At the PET-OMat-S (machine-learned potential) level, ScHfNi [P4/nmm] shows a unit cell volume of 119.4 Å³ and a number of formula units Z of 2.
According to BLYP, zinc-blende CdS [F-43m] has a volume of the unit cell (Z = 4) of 221.3 Å³ and a volume per atom of 27.66 Å³.
At the DFT-PBEsol level, LiEuBi [P6_3/mmc] shows a cell volume V (6 atoms) of 155.6 Å³ and a volume per atom of 25.93 Å³.
At the DFT (r2SCAN) level, Rb4LiAlO4 [I222] shows a unit-cell volume of 361.8 Å³, a number of formula units Z of 2 and a volume per atom of 18.09 Å³.
At the WC level, L12 MnPt3 [Pm-3m] shows a volume of the unit cell (Z = 1) of 58.72 Å³.
According to DFT (r2SCAN), Zr2SiC [P63/mmc] has a unit cell volume (8 atoms) of 129.8 Å³.
According to DFT-PBE, NaBiTe2 [P4/mmm] has a volume of the conventional unit cell of 129.2 Å³ and a number of formula units Z of 1.
At the r²SCAN+rVV10 level, 1T-TiS2 [P-3m1] shows a unit cell volume of 57.84 Å³ and a number of atoms in the cell of 3.
At the DFT (r2SCAN) level, Ti2SnN [P6_3/mmc] shows a unit cell volume (Z = 2) of 115.7 Å³.
According to DFT (r2SCAN), Rb2Pd3ZrS6 [Fmmm] has a volume of the conventional unit cell of 2363 Å³ and a number of atoms in the cell of 96.
At the DFT-PBE level, VNiAu [Imm2] shows a unit-cell volume of 83.11 Å³ and a number of atoms in the cell of 6.
According to BLYP, Pb2ZrSnO6 [P4mm] has a cell volume (10 atoms) of 153.9 Å³.